| compound | space group | theory | density of states at the Fermi energy including spin-orbit interaction [per eV per atom] |
|---|---|---|---|
| Mn2Se4W | P1 | r²SCAN | 0.28 |
| Al4Au7Y3 | C2/m | r²SCAN | 0.43 |
| AuC3Sc4 | P63/mmc | r²SCAN | 0.32 |
| Au3CuIn3Pd2 | P-62m | r²SCAN | 0.27 |
| Mo3V2W3 | Immm | r²SCAN | 0.47 |
| YMg2CuAu4 | R-3m | r²SCAN | 0.36 |
| LiCdNp2O8 | C2/m | r²SCAN | 0.62 |
| K5O12Pu3 | P-62m | r²SCAN | 0.27 |
| Ba2NiPdSb2 | P-6m2 | r2SCAN+rVV10 | 0.63 |
| Pd5Pt5V2 | C2/m | r²SCAN | 0.98 |
| CuSb2Ti5 | I4/mcm | r²SCAN | 0.81 |
| La4SnAsSe2 | P2/m | r2SCAN+rVV10 | 0.31 |